DFT results

rhombohedral NaK$_{4}$I$_{5}$ (No. 166) / r2SCAN+rVV10 / convex hull distance ΔE$_{hull}$: 6 meV/atom / cohesive energy per atom: 2.85 eV/atom / density ρ: 3.31 g cm⁻³ / ΔE$_{f}$ with SOC: -1.628 eV/atom
orthorhombic Bi$_{6}$Ca$_{4}$O$_{13}$ (No. 38) / r2SCAN+rVV10 / incompressibility: 71 GPa
tetragonal IrYPO (No. 129) / r2SCAN / density ρ: 8.730 g cm⁻³ / mean nearest-neighbor separation: 2.300 Å / a: 3.934 Å / unit-cell edge length c: 8.067 Å / ⟨d⟩ from the Ir site to its 4 NNs: 2.357 Å
monoclinic NpInTl$_{2}$Br$_{8}$ (No. 10) / r2SCAN+U / Np-site μ$_{spin}$ magnitude (incl. SOC): 3.65 μB / net μ$_{spin}$ (SOC): 3.89 μB per formula unit
MgMn4S3Se2 (R3m), on the lattice of MgCd4S3Se2 / PBEsol / Voigt–Reuss–Hill shear modulus: 17.75 GPa / Young's modulus (Voigt–Reuss–Hill average): 45.87 GPa / elastic modulus C$_{11}$: 63.87 GPa / elastic modulus C$_{12}$: 24.77 GPa / elastic modulus C$_{13}$: 21.05 GPa / elastic modulus C$_{33}$: 69.72 GPa
hexagonal CrTiB$_{4}$ (No. 191) / r2SCAN / incompressibility: 245 GPa
LaCo3Sn2 (P63/mmc) / r2SCAN / La 5d PDOS per atom integrated over occupied states: 2.3 / occupied La 5d band center relative to the Fermi level: -2.24 eV / La 4f PDOS per atom integrated over occupied states: 0.2 / occupied La 4f band center relative to the Fermi level: -1.47 eV / Co 3d PDOS per atom integrated over occupied states: 7.8 / occupied Co 3d band center relative to the Fermi level: -2.58 eV
tetragonal BiOCl / r2SCAN+D3 / calculated minimum direct band gap: 3.46 eV; vs observed: smallest direct gap 3.5 eV (298 K, optical absorption)